formula, space group, system, method, remark, result
Co2Ag, P-3m1, "(10-10) surface, 6.8 Å film", r2SCAN, -, WF 4.63 eV
Sr2Pd5Ag12, R-3m, -, r2SCAN, -, ω_p 4.42 eV; RMS Fermi velocity 6.61 ×10⁵ m/s; resistivity–mean free path product (ρλ) 17.8 ×10⁻¹⁶ Ω m²; lowest plasma frequency ω_p 4.05 eV; max. plasma freq. 5.09 eV; product of resistivity and electron mean free path along the most favourable axis 14.6 ×10⁻¹⁶ Ω m²
BaNi2Cu, R3m, -, r2SCAN, -, Curie temperature T_C 84 K
Ir3Si, I4/mcm, dilute Ga solute, r2SCAN, it replaces Si; with a chemical potential of -1.7 eV for the replaced atom, impurity solution energy relative to its pure element -0.60 eV